Calculated properties

With r2SCAN, we obtain for titania (TiO2) [C2/m] (at the lattice parameters of HfO2) a minimum optical phonon frequency ω_min at the Γ point (imaginary modes negative) of -290.2 cm^-1. Calculations on In5GaP3Sb3 [P3m1] (+1.2% uniaxial strain along [0001]) with PET-MAD-S 1.6 (machine-learned potential) yield an average volume per atom of 29 A^3/atom. Calculations on Zr4InC2Te [P-6m2] with r2SCAN yield an ε_2^inter(3 eV) of 11 and an ε_2^inter(5 eV) of 10. Calculations on Zr_i in Ruddlesden-Popper ZrBa2O4 [I4/mmm] with r²SCAN with HSE06 band edges (remark: further charges may be stable) yield a zero-phonon line (ZPL) for hole capture at q = +3 of 3.92 eV, a relaxation energy E_rel (hole capture, initial charge +3) of 1.30 eV, an average phonon energy for hole capture in charge state +3 of 53 meV, a Huang–Rhys factor S (lower bound, hole capture, q = +3) of 24.7, a classical barrier for nonradiative hole capture in charge state +3 of 1.32 eV and an E_em (radiative h⁺ capture, initial charge +3) of 2.62 eV. With HSE06, we obtain for Ca4Ir [I41/amd] a density of states within about 0.4 eV of the Fermi energy of 0.468 states/eV per atom. Calculations on K3ScSb2 [Ibam] with r²SCAN+rVV10 yield an energy above the convex hull of 0.0 meV atom⁻¹, an atomization energy per atom of 2.87 eV per atom, a calculated density of 2.87 g/cm^3 and a formation enthalpy with spin-orbit coupling of -0.771 eV per atom. As measured, ThN (Fm-3m) has a density of 11.9 g/cm³ and a bulk modulus of 175 GPa (NaCl-type, synchrotron XRD). With r2SCAN, we obtain for rock-salt ThN [Fm-3m] an elastic shear modulus of 91.5 GPa, a Young modulus of 236 GPa, a Poisson ratio of 0.29, a calculated density of 11.8 g/cm^3, a bulk modulus (K) of 187 GPa and a universal anisotropy factor A_U of 0.18. With r²SCAN with HSE06 band edges, we obtain for F_O in titanite (calcium titanium silicate) [C2/c] (Wyckoff position 4e at (0, 0.07, 0.25)) (remark: further charges may be stable; Its formation energy is below zero at every Fermi level, so either the crystal takes up this defect in bulk, or a competing phase that would limit it isn't listed) a number of unpaired electrons (q = +1) of 0.00 and a number of unpaired electrons (q = 0) of 1. Calculations on PuBr3F [P1] with r²SCAN+rVV10 yield a saturation magnetic polarisation J_s of 0.30 T. Calculations on V2NbS [Cmcm] with r2SCAN yield a bulk elastic modulus of 214 GPa. Calculations on CuNi3 [Cmmm] with r2SCAN yield a PDOS(E_F) of nickel 3d orbitals per eV per atom of Ni of 1.09 and a PDOS(E_F) of copper 3d orbitals per eV per atom of Cu of 0.15. With r²SCAN+rVV10 with HSE06 band edges, we obtain for Se vacancy in AgMgGaSe3 [Cm] (site 2a at 0.5 0 0.72, in the growth that favours it most) a midgap formation energy of 1.60 eV. With r²SCAN+rVV10, we obtain for a film of cubic TiW(100) [bcc (100)] on orthorhombic Sr2Ge(100) a shortest interatomic distance across the interface of 2.61 Å and an interface dipole (ID) of 2.08 eV. With r²SCAN+rVV10, we obtain for HgRb2SeBr6 [I4/mmm] a m_e* in the ab plane of 0.89 m0 and an electron effective mass along c of 0.15 m0. With PBEsol, we obtain for CuRbS [I4/mmm] (initially I-4m2) a formation energy of -0.7 eV per atom. With PBEsol+DMFT, we obtain for MoTi [Cmme] a largest long-lived d-shell local moment in the paramagnetic state of 0.254 μ_B, a maximum instantaneous local moment of a d shell of 1.758 μ_B and a quasiparticle mass enhancement 1/Z of 1.201. Calculations on AuBaAs [P-6m2] with r²SCAN+rVV10 (remark: metallic, and in good metals electrons carry most of the heat) yield a bulk modulus divided by modulus of rigidity of 1.76, a longitudinal sound velocity of 3.58 km/s, a transverse sound velocity of 2.04 km/s, an average sound velocity of 2.26 km/s, a Debye temperature (Θ_D) of 224 K and a minimum lattice thermal conductivity of 0.47 W/(m K). With HSE06, we obtain for Na2CuPS4 [I-4] a calculated E_gap of 3.4 eV. Calculations on beta-NaFeO2-type cadmium germanium nitride with r2SCAN (remark: signs depend on the cell's orientation) yield a nonlinear optical coefficient d32 of -4.86 pm/V, a nonlinear optical coefficient d33 of 3.88 pm/V and a nonlinear optical coefficient d31 of 0.38 pm/V. With r2SCAN, we obtain for Ir4RaS8 [C2/m] a splitting of the top two valence bands of 0.18 eV. Calculations on SmBS3 [Pna2_1] with HSE06 (remark: 4f levels left out) yield a calculated E_gap of 3.3 eV. Calculations on Zr3Mg [I4/mmm] with LDA yield an average volume per atom of 21 A^3/atom. Calculations on Tl3ScB2O6 [P-3m1] with r2SCAN yield an average Bader charge of Tl of 0.73 e, an average Bader charge of Sc of 2.18 e, an average Bader charge of B of 2.40 e and an average Bader charge of O of -1.53 e. With r²SCAN+rVV10 shifted to the HSE06 gap, we obtain for FrLaS2 [R-3m] an ordinary-ray index of refraction at a wavelength of 589 nm of 2.29 and an index of refraction for c-polarized light (589 nm) of 2.21.